Computed values

Zn2TaN3 (Cmc21) | r2SCAN | bulk elastic modulus 157 GPa
Ba₃Mn₂O₉Sc (P3̄m1) | r2SCAN+U | color coordinate L* 54 | color coordinate a* 1 | colour coordinate b* 7 | chroma in the CIE L*a*b* colour space 7
Ca₂LaMg (P4mm) | r2SCAN | magnitude of e²qQ/h at the Mg site 1.62 MHz | highest nuclear quadrupole resonance frequency of magnesium 0.487 MHz
Os₂Si₂Yb (I4/mmm) | r2SCAN | ⟨ε2^inter⟩ (800–2500 nm) 31
hexagonal InGaO3 (P63/mmc), (10-10) surface | DD-RSH-CAM, as a correction to r2SCAN+rVV10 | surface ionisation energy (DD-RSH-CAM) 8.17 eV | surface EA (DD-RSH-CAM) 3.48 eV
Pd₅Si (C2/m) | r2SCAN | bulk elastic modulus 174 GPa
ordered SrIn₀.₂Ga₀.₈ (P4/mmm) | r2SCAN | normalized volume derivative of the magnetic moment, (V/M)(dM/dV) 5.14 | bulk modulus B 28.5 GPa
BaGeMgSe₄ (P2₁/m) | r2SCAN+rVV10 | E above hull 94 meV atom⁻¹ | atomization energy per atom 3.91 eV/atom | volumetric mass density 4.75 g/cm3